Computed values

| Formula | Space group | System | Theory | Remark | Result |
|---|---|---|---|---|---|
| SmRuSi | P4/nmm, tetragonal | - | r2SCAN | - | ε2^inter(3 eV) 8.8; ε2^inter(5 eV) 11 |
| Sc4CPSe2 | P2/m, monoclinic | - | r2SCAN | - | elastic constant C11 208 GPa; elastic constant C12 53.2 GPa; elastic constant C13 58.4 GPa; elastic constant C22 207 GPa; elastic constant C23 59.6 GPa; elastic constant C33 196 GPa |
| V2O3(OH)2(20-1) surface | C2/m, monoclinic | terminated by half a plane of O over H | r2SCAN+U+rVV10 | - | surface energy 0.8 J/m² |
| CmHBr2 | P63/mmc | - | r2SCAN+rVV10 | - | ΔE to next VB (same spin) 0.18 eV |
| Sr2GeN2F2 | P-3m1, trigonal | - | LDA | - | calculated bandgap 1.7 eV |
| Rb2InBiBr6 | R3, rhombohedral | - | evGW0@r2SCAN | - | calculated bandgap 3.2 eV |
| amorphous Al38La31Hf24Zr7 oxide | - | - | r2SCAN+rVV10 | a learned potential made the glass; this method failed its lab check; its conductivities tend to be low | vibrational thermal conductivity at 600 K in the Allen–Feldman model 0.947 W/(m·K) |
| MgAlBiTe | R3m, rhombohedral | - | r2SCAN+rVV10 | - | magnetic moment per atom 0.0 μB/atom |